{"compound": "InSbS", "space_group": "C2/m", "system": "chlorine-on-sulfur substitution (Cl_S), in the growth that favours it most", "method": "r²SCAN+rVV10 with HSE06 band edges", "remark": "further charges may be stable", "formation energy ΔE_f with the Fermi level at the center of the bandgap [eV]": 0.79}
{"compound": "Sr3B2S6", "space_group": "C2/c", "system": "chlorine-on-sulfur substitution (Cl_S), site 8f at 0.22 0.31 0.78, in the growth that favours it most", "method": "r²SCAN with HSE06 band edges", "formation energy ΔE_f with the Fermi level at the center of the bandgap [eV]": 1.51}
{"compound": "BaTeS3", "space_group": "Pnma", "system": "tellurium vacancy defect (Vac_Te), in the growth that favours it most", "method": "r²SCAN+rVV10 with HSE06 band edges", "formation energy ΔE_f with the Fermi level at the center of the bandgap [eV]": 0.76}
{"compound": "LiBaAs (lithium barium arsenide)", "space_group": "P-6m2", "system": "lithium self-interstitial (Li_i), in the growth that favours it most", "method": "r²SCAN+rVV10 with HSE06 band edges", "remark": "further charges may be stable", "formation energy ΔE_f with the Fermi level at the center of the bandgap [eV]": 0.72}